[revTPSS] Pb₆ScAs₇ (R-3, rhombohedral): unit cell volume (hexagonal axes, Z = 3) = 1068 Å³